At the r²SCAN level, tetragonal ordered Mg0.5Hg0.5S [P-4m2, no. 115] (at T = 300 K) shows an upper cut-off frequency enclosing 50% of the integrated spectral thermal conductivity κ(ω) of 91 cm⁻¹ and an upper cut-off frequency enclosing 90% of the integrated spectral thermal conductivity κ(ω) of 174 cm⁻¹.
According to r²SCAN, rhombohedral yttrium scandium nitride YScN2 [R-3m, no. 166] (at T = 600 K) has an upper cut-off frequency enclosing 50% of the integrated spectral thermal conductivity κ(ω) of 124 cm⁻¹ and an upper cut-off frequency enclosing 90% of the integrated spectral thermal conductivity κ(ω) of 367 cm⁻¹.